DFT results

compound & space group & system & theory & remark & result \\
\hline
Sc2AuAlC & P4/mmm & - & r²SCAN & - & unscreened Drude plasma frequency ħω_p 4.54 eV; energy of the lowest-lying plasmon 14.02 eV; Q$_{LSP}$ (−ε′/ε″) at 633 nm 0.09; fraction of incident sunlight absorbed by an opaque specimen 44 %; visible light transmittance of a 10 nm film 36 %; energy width ΔE of the hyperbolic window 0.00 eV \\
β-tungstic oxide & Pbcn & free carriers (electrons) & r2SCAN with spin–orbit coupling & - & Seebeck coefficient (1e+18 cm⁻³ doping, 600 K) -599 μV/K; Seebeck coefficient (1e+19 cm⁻³ doping, 600 K) -402 μV/K; Seebeck coefficient (1e+20 cm⁻³ doping, 600 K) -211 μV/K; Seebeck coefficient (1e+21 cm⁻³ doping, 600 K) -57 μV/K \\
ZrMn$_{6}$GaGe$_{5}$ & P$\bar{6}$m2 & - & r²SCAN & - & ω$_{p}$ 1.99 eV; √⟨v_F²⟩ 3.01 ×10⁵ m/s; ρ$_{0}$ × λ 38.7 ×10⁻¹⁶ Ω m²; lowest plasma frequency ω$_{p}$ 1.50 eV; maximum plasma frequency 2.19 eV; ρλ product along the best axis 32.5 ×10⁻¹⁶ Ω m² \\
Mg$_{2}$Zn$_{7}$InSbTeO$_{16}$ & C222$_{1}$ & - & HSE & - & ρ 5.87 g/cm3 \\
Ti$_{5}$Mn$_{3}$Co$_{2}$ & R$\bar{3}$m & - & r²SCAN & - & volume per atom 12.9 A^3/atom \\
LaNiCuGe$_{2}$ & P4/nmm & - & r²SCAN & - & magnetization M 0.00 μ_B/atom \\
TaMo7 & C2/m & - & r²SCAN & - & magnetization M 0.00 μ_B/atom \\
LaAu2Al3 & P6/mmm & - & r²SCAN & - & volume-normalized absorption cross section of a small nanosphere in water (400–700 nm) 16 μm²/μm³; volume-normalized absorption cross section of a small nanosphere in water (700–1350 nm) 5.2 μm²/μm³ \\
Mg4MnTe4S & I-4 & - & r2SCAN+rVV10 & without LO-TO splitting & highest phonon wavenumber at q = 0 (without LO–TO splitting) 317 cm⁻¹ \\
Zn$_{2}$SiTe$_{4}$ & I$\bar{4}$2m & - & r2SCAN+rVV10 & - & single-crystal elastic constant C11 56.1 GPa; single-crystal elastic constant C12 17.8 GPa; single-crystal elastic constant C13 31.4 GPa; single-crystal elastic constant C33 52.0 GPa; single-crystal elastic constant C44 32.2 GPa; single-crystal elastic constant C66 21.9 GPa \\
La3ONSe2 & C2/m & - & r²SCAN & - & B$_{0}$ 50 GPa \\
MgGa2SnN4 & I-42m & - & r²SCAN & - & m*$_{DOS}$ (electrons) 0.16 m0; effective density of states for electrons at T = 300 K 1.7e+18 per cm³; CB1–CB2 separation 1.92 eV; effective hole mass 1.2 m0; m$_{h}$* (DOS) 2.9 m0; effective density of states at the valence band edge at 300 K 1.2e+20 per cm³ \\
SrBiPtO$_{6}$ & P312 & - & r²SCAN & - & magnetization 0.086 T; spin polarization P at the Fermi energy -99 % \\
Sc$_{3}$O$_{3}$(PO$_{4}$) & R3m & valence-band holes & HSE06 with spin–orbit coupling & - & Seebeck coefficient (1e+18 cm⁻³ doping, 900 K) 848 μV/K; Seebeck coefficient (1e+19 cm⁻³ doping, 900 K) 650 μV/K; Seebeck coefficient (1e+20 cm⁻³ doping, 900 K) 451 μV/K; Seebeck coefficient (1e+21 cm⁻³ doping, 900 K) 254 μV/K \\
CdBeSSe & Pmn2$_{1}$ & - & LDA & - & CBM effective mass 0.20 m0 \\
Ba$_{2}$PN$_{3}$ & Cmcm & - & r²SCAN & - & number of electrons in occupied 5p states per Ba atom 5.9; normalized first moment of the occupied Ba 5p projected density of states about the VBM -12.50 eV; number of electrons in occupied 3p states per P atom 1.4; normalized first moment of the occupied P 3p projected density of states about the VBM -5.83 eV; number of electrons in occupied 2p states per N atom 4.5; normalized first moment of the occupied N 2p projected density of states about the VBM -2.47 eV \\